ordered Ge0.75Si0.25 in C2/m, uniaxial ε_[100] = +1.5%, ε⊥ = 0 / r2SCAN meta-GGA / average nearest-neighbor distance ⟨dNN⟩ 2.422 angstrom / shortest center-to-vertex distance in the Si coordination polyhedron 2.383 angstrom / maximum first-shell bond length around silicon 2.429 angstrom
Pb2TeBr2 in R-3m / r2SCAN+rVV10 / lowest optical-branch frequency at the BZ center (negative for an imaginary mode) 41.02 cm⁻¹
CsHf6Zr3N12 in P31m / r2SCAN meta-GGA / bulk modulus B 83 GPa
Pb3TiO5 in P2_1 / r2SCAN meta-GGA / highest principal lattice thermal conductivity (LTC) at 300 K from an r2SCAN phonon BTE calculation 1.27 W/m-K
interfacial Cd impurity occupying the Al, Ga or In site in the In0.5Al0.5P-on-In0.5Ga0.5P(001) heterostructure, 1.55 × 10¹⁴ atoms per square centimeter / HSE06 hybrid DFT / segregation energy from bulk In0.5Ga0.5P 0.02 eV / segregation energy from bulk In0.5Al0.5P -0.10 eV / ΔE for solute transfer (bulk In0.5Ga0.5P → bulk In0.5Al0.5P) 0.12 eV
PtGeSe in Pca2_1, Se-site I, at the chemical potential limit most favorable to the defect / r2SCAN with HSE06 band edges (remark: further charges may be stable) / defect formation energy at mid-gap 1.47 eV
La2YPdPt2Sn3 in Amm2 / r2SCAN meta-GGA (remark: metallic, and in good metals electrons carry most of the heat) / bulk/shear modulus ratio 2.20 / speed of longitudinal sound waves 4.07 km s⁻¹ / transverse elastic wave velocity vt 2.16 km s⁻¹ / Debye-averaged speed of sound 2.42 km s⁻¹ / θD 252 K / minimum lattice contribution to the thermal conductivity 0.57 W/m-K
A15 V3Co, (110) in-plane biaxial strain of +2% / optB88-vdW / average DOS within approximately ±0.2 eV of the Fermi level 0.866 states/eV per atom
ordered Rb0.5Na0.5Li3SiO4 in C2/m / r2SCAN meta-GGA / electron mass 13° off the ab-plane normal 0.52 m0 / electron effective mass along a direction 13° from [100] 0.54 m0 / me* along b 0.58 m0
YTi3Fe8 in R3m / r2SCAN meta-GGA / heat of formation -0.1 eV per atom
amorphous SnO2, interstitial Cu, mean over sites / HSE06 hybrid DFT (remark: this method failed its lab check; a learned potential made the glass) / effective U for charge state +2 2.12 eV
CuBe4CoO6 in R-3m / r2SCAN+U / heat of formation -2.4 eV per atom
Sr3CaMn3TiO12 in Pma2 / r2SCAN+U / modulus of the titanium nuclear quadrupole coupling e²Qq/h 20.8 MHz / maximum titanium nuclear quadrupole resonance (NQR) frequency 4.46 MHz
ordered ZnSe0.5S0.5 in P3m1, positive charge carriers (holes) / HSE06+SOC / 600 K Seebeck coefficient when doped to 1e+18 carriers per cubic centimeter 558 uV/K / 600 K Seebeck coefficient when doped to 1e+19 carriers per cubic centimeter 363 uV/K / 600 K Seebeck coefficient when doped to 1e+20 carriers per cubic centimeter 193 uV/K / 600 K Seebeck coefficient when doped to 1e+21 carriers per cubic centimeter 81 uV/K
CsPuBr6 in R-3m / r2SCAN+rVV10 / electron density-of-states effective mass 5.9 m0 / electron effective density of states (Nc) at 300 K 3.6e+20 cm^-3 / CB1–CB2 separation within the CBM spin channel 0.22 eV / mh 1.3 m0 / m*_DOS,h 1.3 m0 / 300 K effective density of valence-band states NV 3.6e+19 cm^-3
RbPuTe2 in P63/mmc / r2SCAN+rVV10 shifted to the HSE06 gap / calculated E_onset − Eg 0.73 eV / direct-transition absorption onset at α = 10 × 10⁴ cm⁻¹ 2.33 eV / optical absorption coefficient for vertical transitions at a wavelength of 589 nm 0.53 per μm / ideal solar conversion efficiency of a 0.5 micron thick PV cell without phonon-assisted absorption 12.3 %
infinite-layer CaCuO2 / r2SCAN meta-GGA / average phonon wavenumber 293 cm⁻¹ / TD derived from the average phonon frequency 562 K / maximum phonon gap 0 cm⁻¹ / zero-point energy correction 54.5 meV atom⁻¹ / constant-volume specific heat (Cv, 298 K) 0.613 J g⁻¹ K⁻¹
Cs2CdV2O6Cl2 in Cm / r2SCAN meta-GGA / rigidity modulus 15.2 GPa / E-modulus 37.5 GPa / negative ratio of transverse to axial strain 0.24 / mass density 3.90 g/cm3 / bulk modulus 22.6 GPa / elastic anisotropy index Aᵁ 0.66
ZrAuGa in F-43m / r2SCAN meta-GGA / E_hull 31 meV atom⁻¹ / energy of cohesion 4.63 eV per atom / mass density 9.67 g/cm3 / SOC-corrected formation energy -0.692 eV per atom
NbPdTe2 in P2_1/c / HSE06 hybrid DFT / bandgap calculated with spin–orbit coupling (SOC) 0.00 eV
BaYAgS3 in Cmcm / r2SCAN meta-GGA / electric field gradient (EFG) Vzz at silver nuclei -3.15 ×10²¹ V/m² / Ag-site field-gradient asymmetry parameter 0.82 / electric field gradient (EFG) Vzz at barium nuclei -1.05 ×10²¹ V/m² / Ba-site field-gradient asymmetry parameter 0.55 / modulus of the barium nuclear quadrupole coupling e²Qq/h 6.00 MHz / maximum barium nuclear quadrupole resonance (NQR) frequency 3.15 MHz
LaNi2Ga3 in Cmcm / r2SCAN meta-GGA / bulk modulus B 110 GPa
La2YSnC in P4/mmm / r2SCAN meta-GGA / wavelength at the reflectance minimum 720 nm / minimum reflectance of the dip 39 %
PtLi3 in Pmmm / r2SCAN meta-GGA / average DOS within approximately ±0.2 eV of the Fermi level 0.298 states/eV per atom / average vF 7.077 10⁵ m/s / direction-averaged Drude plasma frequency 5.460 eV / bulk resistivity × MFP, directional mean 13.01 10⁻¹⁶ Ω m²
ScIrGa5 in P4/mmm / r2SCAN meta-GGA (remark: metallic, and in good metals electrons carry most of the heat) / bulk/shear modulus ratio 2.37 / speed of longitudinal sound waves 4.53 km s⁻¹ / transverse elastic wave velocity vt 2.35 km s⁻¹ / Debye-averaged speed of sound 2.63 km s⁻¹ / θD 305 K / minimum lattice contribution to the thermal conductivity 0.78 W/m-K
Na2PaUO6 in P21/c / r2SCAN meta-GGA / atomic volume 14 Å^3/atom
Zr3Pd2In in P4/mmm / r2SCAN meta-GGA / wavelength at the reflectance minimum 440 nm / minimum reflectance of the dip 37 %
RhAu8 in I4/mmm / r2SCAN+rVV10 / rigidity modulus 20 GPa / E-modulus 58 GPa
C11H16N2O4S in P2_1 / r2SCAN+rVV10 shifted to the HSE06 gap / direct-transition absorption onset at α = 1 × 10⁴ cm⁻¹ 3.67 eV / calculated E_onset − Eg 0.02 eV / direct-transition absorption onset at α = 10 × 10⁴ cm⁻¹ 4.38 eV / optical absorption coefficient for vertical transitions at a wavelength of 589 nm 0.00 per μm / ideal solar conversion efficiency of a 0.5 micron thick PV cell without phonon-assisted absorption 0.5 %
BaCu2O4 in C2/m / r2SCAN meta-GGA / mass density 4.96 g/cm3 / energy above the convex hull of competing phases 42 meV atom⁻¹ / energy of cohesion 4.43 eV per atom
hexagonal germanium oxide, complex formed by Ge-site Si and Ge-site Hf / r2SCAN meta-GGA / association energy (isolated defects minus complex) for (Hf_Ge–Si_Ge)× from Hf_Ge× + Si_Ge× 0.08 eV
Zr2Ni3In5 in Cmc2_1 / r2SCAN meta-GGA / Drude plasma energy ħΩ_p 2.81 eV / vF,rms 3.72 ×10⁵ m/s / product of resistivity and mean free path 24.4 ×10⁻¹⁶ Ω m² / lowest plasma frequency ωp 1.20 eV / maximum plasma energy ħω_p 4.29 eV / ρλ product along the best axis 11.0 ×10⁻¹⁶ Ω m²